Computed values

With DFT-r2SCAN, we obtain for EuC2O2N2 in R3c a zz component of the Eu electric-field-gradient tensor in its principal axis system of -16.7 ×10²¹ V/m², an electric field gradient asymmetry η at the europium nucleus of 0.51, an absolute value of the nuclear quadrupole coupling constant of europium of 366 MHz and a highest-frequency Eu NQR line of 105 MHz.
With DFT-r2SCAN, we obtain for NiZnGa in Pmmm a zz component of the Ni electric-field-gradient tensor in its principal axis system of 2.33 ×10²¹ V/m², an electric field gradient asymmetry η at the nickel nucleus of 1, an absolute value of the nuclear quadrupole coupling constant of nickel of 9.11 MHz, a highest-frequency Ni NQR line of 5.26 MHz, a zz component of the Zn electric-field-gradient tensor in its principal axis system of 10.7 ×10²¹ V/m² and an electric field gradient asymmetry η at the zinc nucleus of 0.42.
With r2SCAN+U+rVV10, we obtain for CsScVI6 in P312 a zz component of the Cs electric-field-gradient tensor in its principal axis system of -5.60 ×10²¹ V/m², an electric field gradient asymmetry η at the cesium nucleus of 0.00, an absolute value of the nuclear quadrupole coupling constant of cesium of 0.464 MHz, a highest-frequency Cs NQR line of 0.099 MHz, a zz component of the Sc electric-field-gradient tensor in its principal axis system of -0.011 ×10²¹ V/m² and an electric field gradient asymmetry η at the scandium nucleus of 0.00.
Calculations on Rb3Na3MgI8 in R-3m with r2SCAN+rVV10 yield a zz component of the Rb electric-field-gradient tensor in its principal axis system of -3.31 ×10²¹ V/m², an electric field gradient asymmetry η at the rubidium nucleus of 0.07, an absolute value of the nuclear quadrupole coupling constant of rubidium of 10.7 MHz, a highest-frequency Rb NQR line of 5.35 MHz, a zz component of the Na electric-field-gradient tensor in its principal axis system of 0.20 ×10²¹ V/m² and an electric field gradient asymmetry η at the sodium nucleus of 0.25.
With DFT-r2SCAN, we obtain for Mg2Pt3Au3 in Pmmm a zz component of the Mg electric-field-gradient tensor in its principal axis system of 0.49 ×10²¹ V/m², an electric field gradient asymmetry η at the magnesium nucleus of 0.87, an absolute value of the nuclear quadrupole coupling constant of magnesium of 2.34 MHz and a highest-frequency Mg NQR line of 0.632 MHz.
With r2SCAN+rVV10, we obtain for C5H2AgN5 in Pna21 a zz component of the Ag electric-field-gradient tensor in its principal axis system of -15.9 ×10²¹ V/m² and an electric field gradient asymmetry η at the silver nucleus of 0.60.